First-principles data

[r2SCAN+U] LiNpBr6 [R-3]: net magnetisation = 0.00 μB per formula unit
[DFT-r2SCAN] HfOI2 [Immm]: net moment per formula unit = 0.00 μB
[DFT-r2SCAN] tetragonal Sr₂RhO₄ [No. 139] (remark: the magnetic order is undecided): magnetic moment per formula unit = 1.11 μB
[DFT-PBEsol] orthorhombic Mn₃Pd₂Au [No. 65] (remark: another spin order may be lower): net magnetic moment = 12.61 μB/formula unit
[DFT-HSE06] monoclinic FeCo₃Pt₂ [No. 10] (remark: another spin order may be lower): total spin moment = 10.75 μB per formula unit
[DFT-r2SCAN] orthorhombic Ga₃PSe₃ [No. 36]: total spin moment = 0.00 μB per formula unit
[DFT-r2SCAN] cubic CsAu₂Sb [No. 227]: total magnetic moment per formula unit = 0.00 μB
[r2SCAN+rVV10] cubic LiCdIn₃Bi₄ [No. 215]: total spin moment = 0.00 μB per formula unit
[r2SCAN+rVV10] trigonal SnTe₂ [No. 164]: magnetic moment per formula unit = 0.00 μB
[mBEEF] Gd4O4SeS [C2/m] (remark: another spin order may be lower): magnetic moment = 28.0 μB per formula unit
[r2SCAN+U] triclinic Mn₂Fe₃Ti(PO₄)₆ [No. 1]: magnetic moment = 14.00 μB per formula unit
[DFT-r2SCAN] orthorhombic Sr₆MgPd [No. 38]: net magnetic moment = 0.11 μB per formula unit
[DFT-r2SCAN] CsVOF3 [P4bm]: magnetic moment = 0.00 μB per formula unit
[r2SCAN+rVV10] orthorhombic TlPb₄SbO₆ [No. 35]: net magnetisation = 0.00 μB per formula unit
[DFT-PBEsol] rhombohedral Mg₃AlHfTi₃N₈ [No. 166]: net moment = 0.00 μB/formula unit
[DFT-r2SCAN] triclinic NaLiSO₄ [No. 1]: net magnetic moment = 0.00 μB per formula unit
[r2SCAN+U] Ba2MnUO6 [I4/m]: total magnetic moment = 5.0 μB per formula unit
[DFT-r2SCAN] trigonal Na₅CN₂ [No. 164]: total spin moment = 0.00 μB per formula unit
[DFT (LDA)] tetragonal CoNiSn₂ [No. 123]: net moment = 0.34 μB/formula unit
[DFT-r2SCAN] Sc2In2N3 [P4/mmm]: total spin moment = 0.00 μB/formula unit
[DFT-PBEsol] tetragonal Co₃Cu₅ [No. 123]: magnetic moment = 4.78 μB per formula unit
[PBE+U] tetragonal LiBaV₂F₁₁ [No. 87]: magnetic moment = 0.00 μB per formula unit
[DFT-r2SCAN] Sr3EuO4 [C2/m]: magnetic moment = 7.00 μB/formula unit
[r2SCAN+rVV10] cubic ReSeS [No. 216]: magnetic moment per formula unit = 0.00 μB
[DFT (LDA)] TaVSi [P-62m]: magnetic moment = 0.00 μB/formula unit
[DFT-r2SCAN] tetragonal Fe₄PtMn₄ [No. 139] (remark: another spin order may be lower): magnetic moment per formula unit = 27.39 μB
[r2SCAN+rVV10] trigonal MgZn₂P₂ [No. 164]: net magnetic moment = 0.00 μB per formula unit
[DFT-r2SCAN] tetragonal LuZrTi₄Co₆ [No. 139] (remark: another spin order may be lower): total spin moment = 4.91 μB per formula unit
[r2SCAN+U] rhombohedral Ba₂SrCo₂O₆ [No. 166]: magnetic moment = 0.00 μB/formula unit
[r2SCANh] triclinic Hf₇TiO₁₆ [No. 2]: net magnetic moment = 0.00 μB/formula unit
[DFT-r2SCAN] tetragonal LiReO₄ [No. 137]: total magnetic moment = 0.00 μB per formula unit
[DFT-r2SCAN] Ca3Ta2N4 [P-3m1]: net magnetic moment = 0.00 μB per formula unit